Computed values

YNiSi [P63/mmc], NM calculation by r2SCAN => density 5.36 g cm⁻³, atomization energy per atom 5.30 eV atom⁻¹, N(EF) 0.855 per eV per atom